DFT results

Rh-Zn compound RhZn2 (I4/mmm, tetragonal), temperature: 300; self-consistent phonons (a learned potential corrected by PBEsol, on DFT's structure as the potential relaxed it when warm); vibrational entropy at 300 K by SCPH in a potential corrected to PBEsol: 103.5 J/(mol K); temperature from which it is stable by SCPH in a potential corrected to PBEsol: 0.0 K
MgTi4C2S (P-6m2, hexagonal), temperature: 300; self-consistent phonons (a learned potential corrected by PBEsol, on DFT's structure as the potential relaxed it when warm); vibrational entropy at 300 K by SCPH in a potential corrected to PBEsol: 144.8 J/(mol K); temperature from which it is stable by SCPH in a potential corrected to PBEsol: 0.0 K
Ba2NF (P-3m1, trigonal), temperature: 300; self-consistent phonons (a learned potential corrected by PBEsol, on DFT's structure as the potential relaxed it when warm); vibrational entropy at 300 K by SCPH in a potential corrected to PBEsol: 146.4 J/(mol K); temperature from which it is stable by SCPH in a potential corrected to PBEsol: 0.0 K
IrSbS (Pmn21, orthorhombic), temperature: 300; self-consistent phonons (a learned potential corrected by PBEsol, on DFT's structure as the potential relaxed it when warm); vibrational entropy at 300 K by SCPH in a potential corrected to PBEsol: 85.8 J/(mol K); temperature from which it is stable by SCPH in a potential corrected to PBEsol: 0.0 K
Ti-Pd compound TiPd3 (I4/mmm, tetragonal), temperature: 300; self-consistent phonons (a learned potential corrected by PBEsol, on DFT's structure as the potential relaxed it when warm); vibrational entropy at 300 K by SCPH in a potential corrected to PBEsol: 132.4 J/(mol K); temperature from which it is stable by SCPH in a potential corrected to PBEsol: 0.0 K
palladium silver hydride (Pd2AgH2) (I4/mmm, tetragonal), temperature: 300; self-consistent phonons (a learned potential corrected by PBEsol, on DFT's structure as the potential relaxed it when warm); vibrational entropy at 300 K by SCPH in a potential corrected to PBEsol: 128.0 J/(mol K); temperature from which it is stable by SCPH in a potential corrected to PBEsol: 0.0 K
LaZn2Al2 (I4/mmm), temperature: 300; self-consistent phonons (a learned potential corrected by PBEsol, on DFT's structure as the potential relaxed it when warm); vibrational entropy at 300 K by SCPH in a potential corrected to PBEsol: 163.0 J/(mol K); temperature from which it is stable by SCPH in a potential corrected to PBEsol: 0.0 K
KF3 (Pnnm), temperature: 300; self-consistent phonons (a learned potential corrected by PBEsol, on DFT's structure as the potential relaxed it when warm); vibrational entropy at 300 K by SCPH in a potential corrected to PBEsol: 136.8 J/(mol K); temperature from which it is stable by SCPH in a potential corrected to PBEsol: 0.0 K
Tl2IBr (P63/mmc, hexagonal), temperature: 300; self-consistent phonons (a learned potential corrected by PBEsol, on DFT's structure as the potential relaxed it when warm); vibrational entropy at 300 K by SCPH in a potential corrected to PBEsol: 250.8 J/(mol K); temperature from which it is stable by SCPH in a potential corrected to PBEsol: 0.0 K
potassium gold sulfide (KAu3S2) (R-3m, rhombohedral), temperature: 300; self-consistent phonons (a learned potential corrected by PBEsol, on DFT's structure as the potential relaxed it when warm); vibrational entropy at 300 K by SCPH in a potential corrected to PBEsol: 270.0 J/(mol K); temperature from which it is stable by SCPH in a potential corrected to PBEsol: 0.0 K
K-Mg-Bi compound KMgBi (P4/nmm, tetragonal), temperature: 300; self-consistent phonons (a learned potential corrected by PBEsol, on DFT's structure as the potential relaxed it when warm); vibrational entropy at 300 K by SCPH in a potential corrected to PBEsol: 129.0 J/(mol K); temperature from which it is stable by SCPH in a potential corrected to PBEsol: 0.0 K
elpasolite Rb2KCoF6, temperature: 300; self-consistent phonons (a learned potential corrected by PBEsol, on DFT's structure as the potential relaxed it when warm); vibrational entropy at 300 K by SCPH in a potential corrected to PBEsol: 311 J/(mol K); temperature from which it is stable by SCPH in a potential corrected to PBEsol: 0.0 K